DFT results

r²SCAN gives Sc3CO2 (Immm) an intraband plasma frequency of 4.78 eV, a Fermi-surface rms average of vF of 6.76 ×10⁵ m/s, a product of electrical resistivity ρ and carrier mean free path λ of 14.9 ×10⁻¹⁶ Ω m², a smallest intraband plasma frequency of 4.40 eV, a largest principal plasma frequency of 5.20 eV and a resistivity × MFP along the best axis of 13.1 ×10⁻¹⁶ Ω m².

r2SCAN+SOC predicts that WTe2 (Pmn21) (remark: The undoped crystal's own electrons and holes change the coefficient by 10 μV/K or more up to 10²⁰ per cm³ at 300 K, up to 10²¹ at 600 K and up to 10²¹ at 900 K, and the second set's often at heavier doping and lower temperature too. Those values, of which some even have their sign reversed, hang on the overlap, and on giving electrons and holes the same relaxation time. r2SCAN can close a real gap. HSE06 gives these bands no gap) has an undoped electrical conductivity over relaxation time at room temperature of 8.1 ×10¹⁸ per Ω m s, an undoped electrical conductivity over relaxation time at 600 K of 13 ×10¹⁸ per Ω m s and an undoped electrical conductivity over relaxation time at 900 K of 20 ×10¹⁸ per Ω m s.

Boltzmann equation in the hybrid HSE06, with P's mass set to 12 predicts that chalcopyrite ZnSnP2 (I-42d) (temperature: 300, mass of: P, mass: 12.0) has a proportion of lattice thermal conductivity due to interband phonon tunnelling at room temperature (Boltzmann transport, HSE06, modified mass for one element) of 0.60 %, a relative contribution of four-phonon processes to the scattering of heat-carrying modes at room temperature, from the HSE06 Boltzmann transport equation with the atomic mass of one element modified of 10.1 %, a MFP above which phonons carry half of the heat at room temperature (HSE06 Boltzmann transport, mass of one element altered) of 604.1 nm, an a-axis lattice thermal conductivity at room temperature (BTE, HSE06, atomic mass of one element modified) of 42.29 W m⁻¹ K⁻¹, a b-axis lattice thermal conductivity κ_lat at room temperature with mass substitution on one element (HSE06, phonon BTE) of 42.29 W m⁻¹ K⁻¹ and a c-axis lattice thermal conductivity κl at room temperature from Boltzmann transport with the HSE06 hybrid functional and a modified mass for one element of 46.12 W m⁻¹ K⁻¹.

r2SCAN+rVV10 with HSE06 band edges predicts that R-3m Al4C3(0001) on Pnma GeS(100) has a valence band offset (Al4C3 relative to GeS) of 0.14 eV and a conduction band offset (Al4C3 relative to GeS) of 0.59 eV.

HSE gives Ca6HfS8 (Fm-3m) a magnetization M of 0.00 μB per atom.

r²SCAN gives TlS2IO8 (C2/m) a stiffness coefficient c11 of 10.3 GPa, a stiffness coefficient c12 of 10.9 GPa, a stiffness coefficient c13 of 11.5 GPa, a stiffness coefficient c22 of 99.1 GPa, a stiffness coefficient c23 of 17.0 GPa and a stiffness coefficient c33 of 18.9 GPa.

GFN1-xTB (tight binding) gives GeBi2Te4 (R-3m) (-1.5% uniaxial deformation along [0001]) an elastic strain energy of 0.634 meV atom⁻¹ and a tension-positive uniaxial stress of -0.455 GPa.

r2SCAN+rVV10 gives an antiperovskite Ti3AlN (111)/hexagonal Ba4Ta2O9 (0001) stack (remark: this method failed a lab check: work of separation) a W_sep of 0.28 J/m2.